| formula | symmetry | system | theory | result |
|---|---|---|---|---|
| Li₂Ce₄N₄Se₃ | #160 | - | r2SCAN+rVV10 | magnetization M 0.00 μ_B/atom |
| Li₅Ir₂AlSi₂ | #160 | - | r²SCAN | D_calc 6.25 g cm⁻³; energy above the lowest-energy combination of other phases 8 meV atom⁻¹; cohesive energy Ec 4.04 eV/atom; N(EF) 0.15 per eV per atom |
| TlVI₄ | #88 | double counting: following, kelvin: 600 | PBEsol+DMFT at 600 K | proportion of states on the magnetic ions at that gap's poorer edge 71 % |
| vanadia | #85 | - | r²SCAN | magnetization M 0.00 μ_B/atom |
| HgWTe₂ | #187 | - | r2SCAN+D4 | D_calc 9.75 g cm⁻³; energy above the lowest-energy combination of other phases 94 meV atom⁻¹ |
| magnesium germanium nitride | #166 | - | GGA-PBEsol | directional harmonic mean hole mass ⟨1/mh*⟩⁻¹ 0.696 m₀ |
| Hg₂Ta₂O₇ | #227 | - | r2SCAN+rVV10 | mean atomic volume 13.0 Å3/atom |
| HfMoSi₄ | #123 | - | GGA-PBEsol | mean atomic volume 14.4 Å3/atom |